{"compound": "2H delafossite CuInO2", "system": "at T = 300 K", "method": "DFT (r2SCAN)", "cubic forces at classical thermal displacements percent of harmonic": 19, "four phonon percent of heat carrying phonons scattering": 8, "tunnelling percent of conductivity": 1}